Within PBE0, the vacancy-Li pair (VGa–LiZn) in monoclinic InGaZnO$_4$ (indium gallium zinc oxide) (P2/m, monoclinic) (ordered mixed crystal) (remark: Li_Zn–v_Ga(0) can rearrange into a lower defect; the host may rearrange around Li_Zn–v_Ga(-1); Li_Zn–v_Ga can rearrange into a lower defect) is found to have an E(0/-1) - E$_{VBM}$ of 2.02 eV.
Within r2SCAN, the S-O pair (SC–OC) in 4H-carborundum (remark: O_C–S_C(+4) may not be converged) is found to have an E(+4/+2) - E$_{VBM}$ of 0.40 eV.
Within r2SCAN, a zinc divacancy (VZn–VZn) in ZnO (zinc monoxide) (remark: the host may rearrange around v_Zn–v_Zn(-1)) is found to have an E(-1/-3) - E$_{VBM}$ of 0.69 eV.
An In antisite on the Ba site (InBa) in orthorhombic Ba$_2$In$_2$O$_5$ (barium indium oxide) (Ima2, orthorhombic) was studied in HSE06, where its E(+1/0) - E$_{VBM}$ equals 2.17 eV and its E$_{CBM}$ - E(+1/0) equals 0.02 eV.
Co in an interstitial position (Co$_\text{i}$) in glassy Al$_2$HfO$_5$ (average over sites) was studied in r2SCAN (remark: the same calculation in HSE06 failed its lab check; a learned potential made the glass), where its E(+4/+3) - E$_{VBM}$ equals -0.56 eV, its E(+3/+2) - E$_{VBM}$ equals 0.62 eV, its E(+2/+1) - E$_{VBM}$ equals 2.36 eV and its E(+1/0) - E$_{VBM}$ equals 3.51 eV.
The Ti-Si pair (TiHf–SiHf) in o-hafnium(IV) oxide (Pca2$_1$, orthorhombic) was studied in HSE06, where its E(-2/-3) - E$_{VBM}$ equals 5.22 eV and its E$_{CBM}$ - E(-2/-3) equals 0.87 eV.
A F atom occupying a S lattice site (FS) in tetragonal Zn$_2$OS (I$\bar{4}$2d, tetragonal) was studied in HSE06, where its E(+1/0) - E$_{VBM}$ equals 2.53 eV and its E$_{CBM}$ - E(+1/0) equals 0.03 eV.
Within HSE06, a F atom occupying an O lattice site (FO) in orthorhombic Y$_2$WO$_6$ (yttrium oxytungstate) (P2$_1$2$_1$2$_1$, orthorhombic) (Wyckoff position 4a (0.08, 0.84, 0.03)) is found to have an E(+1/0) - E$_{VBM}$ of 3.96 eV and an E$_{CBM}$ - E(+1/0) of 1.03 eV.
A K atom occupying a Ba lattice site (KBa) in hexagonal BaGeSi$_3$O$_9$ (P$\bar{6}$c2, hexagonal) was studied in DD-RSH-CAM (remark: further charges may be stable), where its E(0/-1) - E$_{VBM}$ equals 2.29 eV and its E$_{CBM}$ - E(0/-1) equals 6.15 eV.
A Cr atom occupying an Al lattice site (CrAl) in AlN (aluminium nitride) was studied in HSE06, where its E(-1/-2) - E$_{VBM}$ equals 5.11 eV and its E$_{CBM}$ - E(-1/-2) equals 0.49 eV.
Within r2SCAN+rVV10 with HSE06 band edges, a Zr atom occupying a Sc lattice site (ZrSc) in rhombohedral bismuth scandium telluride (BiScTe$_3$) (R3m, rhombohedral) is found to have an E(+1/0) - E$_{VBM}$ of 0.85 eV and an E$_{CBM}$ - E(+1/0) of 0.43 eV.
An O vacancy (VO) in monoclinic mercury cadmium oxide (HgCdO$_2$) (C2/m, monoclinic) was studied in r2SCAN with HSE06 band edges (remark: further charges may be stable; The perfect crystal gains by a distortion that a defect or a carrier set off in another calculation, so it is probably unstable at 0 K, and these numbers are for the undistorted form), where its E(+1/0) - E$_{VBM}$ equals 0.71 eV and its E$_{CBM}$ - E(+1/0) equals 1.22 eV.
Within r2SCAN, a C atom occupying an O site (CO) in glassy TiO$_2$ (average over sites) (remark: the same calculation in HSE06 failed its lab check; a learned potential made the glass) is found to have an E(+2/+1) - E$_{VBM}$ of 2.53 eV, an E(+1/0) - E$_{VBM}$ of 2.39 eV, an E(0/-1) - E$_{VBM}$ of 3.05 eV, an E(-1/-2) - E$_{VBM}$ of 2.33 eV, an E(+2/0) - E$_{VBM}$ of 2.46 eV and an E(0/-2) - E$_{VBM}$ of 2.69 eV.
A F atom occupying an O lattice site (FO) in zinc aluminate spinel (Fd$\bar{3}$m, cubic) was studied in HSE06 (remark: further charges may be stable), where its E(+1/0) - E$_{VBM}$ equals 5.92 eV and its E$_{CBM}$ - E(+1/0) equals 0.07 eV.
Within r2SCAN with HSE06 band edges, a vanadium vacancy (Vac$_\text{V}$) in pucherite (bismuth vanadium tetraoxide) (remark: further charges may be stable) is found to have an E(+3/+2) - E$_{VBM}$ of 0.68 eV, an E$_{CBM}$ - E(+3/+2) of 3.05 eV, an E(+2/+1) - E$_{VBM}$ of 1.53 eV, an E$_{CBM}$ - E(+2/+1) of 2.20 eV, an E(+1/-1) - E$_{VBM}$ of 1.67 eV and an E$_{CBM}$ - E(+1/-1) of 2.06 eV.
Within HSE06, the N self-interstitial (N$_\text{i}$) in glassy Si$_4$N$_2$O$_5$ (average over sites) (remark: this method failed its lab check in oxides; a learned potential made the glass; HSE06 spreads holes too much in silica) is found to have an E(+1/0) - E$_{VBM}$ of 1.27 eV, an E$_{CBM}$ - E(+1/0) of 4.18 eV, an E(0/-1) - E$_{VBM}$ of 2.92 eV, an E$_{CBM}$ - E(0/-1) of 2.53 eV, an E(-1/-2) - E$_{VBM}$ of 3.74 eV and an E$_{CBM}$ - E(-1/-2) of 1.71 eV.
C on O's site in AgNb3O8 (Ibam) (site 8j at 0.01 0.17 0) was studied in r2SCAN with HSE06 band edges (remark: further charges may be stable), where its E(+4/+3) - E$_{VBM}$ equals 2.18 eV, its E$_{CBM}$ - E(+4/+3) equals 0.86 eV, its E(+3/+2) - E$_{VBM}$ equals 2.19 eV, its E$_{CBM}$ - E(+3/+2) equals 0.85 eV, its E(+2/-2) - E$_{VBM}$ equals 2.21 eV and its E$_{CBM}$ - E(+2/-2) equals 0.83 eV.
The N-Cl pair (NO–ClO) in monoclinic zirconium(IV) oxide was studied in HSE06 (remark: Cl_O–N_O(+5) may not be converged), where its E(+5/+3) - E$_{VBM}$ equals 1.34 eV and its E$_{CBM}$ - E(+5/+3) equals 3.87 eV.
Within r2SCAN with HSE06 band edges, a S vacancy (VS) in monoclinic Sc$_2$S$_3$ (discandium trisulfide) (C2/m, monoclinic) (Wyckoff site 4i, x = 0.26, y = 0, z = 0.76) (remark: further charges may be stable) is found to have an E(+2/+1) - E$_{VBM}$ of 1.86 eV, an E$_{CBM}$ - E(+2/+1) of 0.06 eV, an E(+1/0) - E$_{VBM}$ of 1.90 eV and an E$_{CBM}$ - E(+1/0) of 0.01 eV.
Within r2SCAN with HSE06 band edges, an As vacancy (VAs) in monoclinic Ca$_3$Ge$_2$As$_4$ (P2$_1$/c, monoclinic) (reduced coordinates (0.0, 0.56, 0.75), position 4e) (remark: further charges may be stable) is found to have an E(+1/0) - E$_{VBM}$ of 1.18 eV and an E$_{CBM}$ - E(+1/0) of 0.04 eV.
Within r2SCAN with HSE06 band edges, Mg on Cu's site in Er3CuSnS7 (P63) (remark: further charges may be stable; 4f levels left out) is found to have an E(+1/-1) - E$_{VBM}$ of 2.06 eV and an E$_{CBM}$ - E(+1/-1) of 0.42 eV.
Within r2SCAN with HSE06 band edges, an Al atom occupying a Zn lattice site (AlZn) in tetragonal magnesium zinc selenide (MgZn$_3$Se$_4$) (I$\bar{4}$2m, tetragonal) (site multiplicity 2, Wyckoff letter b, coordinates 0, 0, 0.5) is found to have an E(+1/0) - E$_{VBM}$ of 2.65 eV and an E$_{CBM}$ - E(+1/0) of 0.03 eV.
Within r2SCAN with HSE06 band edges, a Zr atom occupying a La lattice site (ZrLa) in orthorhombic lanthanum indium sulfide (LaInS$_3$) (Pnma, orthorhombic) (remark: further charges may be stable) is found to have an E(+1/-1) - E$_{VBM}$ of 1.57 eV and an E$_{CBM}$ - E(+1/-1) of 0.22 eV.
A Ge vacancy (VGe) in tetragonal Zn$_2$GeSiP$_4$ (I$\bar{4}$, tetragonal) was studied in r2SCAN with HSE06 band edges (remark: further charges may be stable), where its E(+2/+1) - E$_{VBM}$ equals 0.42 eV, its E$_{CBM}$ - E(+2/+1) equals 1.47 eV, its E(+1/0) - E$_{VBM}$ equals 0.75 eV, its E$_{CBM}$ - E(+1/0) equals 1.14 eV, its E(0/-3) - E$_{VBM}$ equals 1.63 eV and its E$_{CBM}$ - E(0/-3) equals 0.26 eV.
The Zn self-interstitial (Zn$_\text{i}$) in hexagonal rubidium zinc beryllium fluoride (RbZnBe$_3$F$_9$) (P$\bar{6}$c2, hexagonal) was studied in HSE06 (remark: further charges may be stable), where its E(+2/0) - E$_{VBM}$ equals 4.81 eV and its E$_{CBM}$ - E(+2/0) equals 3.99 eV.
Within HSE06, Co in an interstitial position (Co$_\text{i}$) in cassiterite (tin(IV) oxide) is found to have an E(+3/+2) - E$_{VBM}$ of 0.97 eV and an E$_{CBM}$ - E(+3/+2) of 1.87 eV.
Within r2SCAN with HSE06 band edges, a Mg atom occupying a Sc lattice site (MgSc) in hexagonal scandium aluminum carbide (ScAl$_3$C$_3$) (P6$_3$/mmc, hexagonal) is found to have an E(0/-1) - E$_{VBM}$ of 0.00 eV and an E$_{CBM}$ - E(0/-1) of 0.74 eV.
An O atom occupying an As lattice site (OAs) in tetragonal magnesium arsenide (MgAs$_2$) (I4$_1$22, tetragonal) was studied in DD-RSH-CAM, where its E(+1/0) - E$_{VBM}$ equals 0.56 eV, its E$_{CBM}$ - E(+1/0) equals 1.03 eV, its E(0/-1) - E$_{VBM}$ equals 0.75 eV and its E$_{CBM}$ - E(0/-1) equals 0.84 eV.
A Ce atom occupying an In lattice site (CeIn) in tetragonal indium gallium nitride (InGaN$_2$) (I$\bar{4}$2d, tetragonal) was studied in r2SCAN with HSE06 band edges (remark: further charges may be stable), where its E(+1/0) - E$_{VBM}$ equals 1.29 eV.
Within HSE06, a N atom occupying an O lattice site (NO) in monoclinic C$_{10}$H$_{12}$La$_2$O$_{16}$ (P2$_1$/c, monoclinic) (reduced coordinates (0.03, 0.7, 0.1), position 4e) is found to have an E(+1/0) - E$_{VBM}$ of 2.42 eV, an E$_{CBM}$ - E(+1/0) of 3.12 eV, an E(0/-1) - E$_{VBM}$ of 3.35 eV and an E$_{CBM}$ - E(0/-1) of 2.18 eV.
A Bi antisite on the Ag site (BiAg) in monoclinic AgBi$_2$Se$_3$Cl (P2$_1$/m, monoclinic) was studied in HSE06 (remark: further charges may be stable), where its E(+2/+1) - E$_{VBM}$ equals 1.10 eV, its E$_{CBM}$ - E(+2/+1) equals 0.00 eV, its E(+1/0) - E$_{VBM}$ equals 1.10 eV and its E$_{CBM}$ - E(+1/0) equals 0.00 eV.
F on O's site in Sr6Pd5O15 (C2) (site 4c at 0.14 0.85 0.85) was studied in r2SCAN with HSE06 band edges, where its E(+1/0) - E$_{VBM}$ equals 1.31 eV, its E$_{CBM}$ - E(+1/0) equals 1.24 eV, its E(0/-1) - E$_{VBM}$ equals 1.65 eV and its E$_{CBM}$ - E(0/-1) equals 0.90 eV.